First-principles data

LaAcFeN3 (P21/m) by r2SCAN → net magnetization 0.0 μ_B/atom
Pd4Sr5 (C2/m) by r2SCAN → net magnetization 0.0 μ_B/atom
RhNiCaP2 (I-4m2) by r2SCAN → net magnetization 0.0 μ_B/atom
Mg4Eu3Sr (P4/mmm) by PBEsol → net magnetization 2.7 μ_B/atom
CeMg3 (Fm-3m) by r2SCAN → net magnetization 0.0 μ_B/atom
CaLaO4 (Cm) by r2SCAN → net magnetization 0.2 μ_B/atom
SnGe9 (I-4m2) by r2SCAN+rVV10 → net magnetization 0.0 μ_B/atom
Fe2NaRbI8 (P-3) by r2SCAN+U+rVV10 → net magnetization 0.0 μ_B/atom
AgCoSc2 (P4/mmm) by r2SCAN+SOC (remark: doubtful) → net magnetization 0.2 μ_B/atom
NbO-type ReN by r2SCAN → net magnetization 0.0 μ_B/atom
KMnIrP2 (I-4m2) by r2SCAN → net magnetization 0.4 μ_B/atom
CrScTeO6 (P-31c) by r2SCAN+U → net magnetization 0.0 μ_B/atom
PuH2Cl (R-3m) by r2SCAN+rVV10 → net magnetization 0.0 μ_B/atom
CrInCs2Cl6 (Fm-3m), on the lattice of Cs2InCrBr6 by r2SCAN50 → net magnetization 0.3 μ_B/atom
Zn3MnHf4 (P4/mmm) by r2SCAN → net magnetization 0.0 μ_B/atom
FeCo2Zn (Fm-3m) by r2SCAN → net magnetization 1.4 μ_B/atom
B19 PdTi (Pmma) by LAK (remark: in its own antiferromagnetic order) → net magnetization 0.0 μ_B/atom
Sc2S3 (Fddd) by r2SCAN → net magnetization 0.0 μ_B/atom
SnGd (Cmcm) by r2SCAN → net magnetization 0.0 μ_B/atom
IrFe2MnO6 (R-3) by r2SCAN+U → net magnetization 0.4 μ_B/atom
Ti5ScN6 (C2/m) by r2SCAN → net magnetization 0.0 μ_B/atom
CrTa (Pm-3m) by r2SCAN (remark: the magnetic order is undecided) → net magnetization 0.4 μ_B/atom
C10H26Co3N4O20P4 (P-1) by r2SCAN+U+rVV10 → net magnetization 0.0 μ_B/atom
WTeSe (Pnma) by HSE06+D3 → net magnetization 0.0 μ_B/atom